DFT results

Positive charge carriers (holes) in bismuth magnesium oxide (BiMgO3) in #14 was studied in HSE06 with spin–orbit coupling, where its thermoelectric power (TEP) at 900 K with doping of 1e+18 per cubic centimetre equals 769 uV/K, its thermoelectric power (TEP) at 900 K with doping of 1e+19 per cubic centimetre equals 571 uV/K, its thermoelectric power (TEP) at 900 K with doping of 1e+20 per cubic centimetre equals 373 uV/K and its thermoelectric power (TEP) at 900 K with doping of 1e+21 per cubic centimetre equals 177 uV/K. Within DFT-PBEsol, ordered SrAuGe0.5Si0.5 in #99 (on the lattice of Sr2Rh2GeSi) is found to have a ρ0λ along c of 52.89 10⁻¹⁶ Ω m².